- Hf3InN4 in Pm-3m: PET-OMAD-S (machine-learned potential) unit cell volume (8 atoms) 94.11 Å³, volume per atom 11.76 Å³
- LiPtAl2 in Fm-3m: DFT (r2SCAN) unit cell volume (16 atoms) 221.1 Å³, volume per atom 13.82 Å³
- skippenite (Bi2TeSe2) in R-3m: r2SCAN+rVV10 unit cell volume (hexagonal axes, 15 atoms) 465.3 Å³, volume per atom 31.02 Å³
- Au8In2Ge in Immm: DFT (r2SCAN) unit cell volume (22 atoms) 419.5 Å³, volume per atom 19.07 Å³
- cubic barium metastannate: PBE+D3(BJ) unit cell volume (5 atoms) 73.27 Å³, volume per atom 14.65 Å³
- calcium selenate in I4_1/a: DFT (LDA) unit cell volume (Z = 4) 280.3 Å³, volume per atom 11.68 Å³
- magnesium heptaboride in Amm2: DFT (r2SCAN) unit cell volume 263.7 Å³, number of atoms in the cell 32
- CsRb5BaBi4Zr4O18 in P2/m: DFT (r2SCAN) unit cell volume (Z = 1) 613.5 Å³
- lithium iron(III) diphosphate in C2: r2SCAN+U unit cell volume 232.3 Å³, number of atoms in the cell 22, volume per atom 10.56 Å³
- ordered Mg0.75Zn0.25O in Cm: DFT-PBEsol unit cell volume (16 atoms) 189.6 Å³
- La9Co2NiBi3 in P-3m1: DFT-PBEsol unit cell volume (Z = 1) 438.6 Å³
- Al6In2N in Fm-3m: PET-OMat-S (machine-learned potential) unit cell volume 626.9 Å³, number of formula units Z 4, volume per atom 17.41 Å³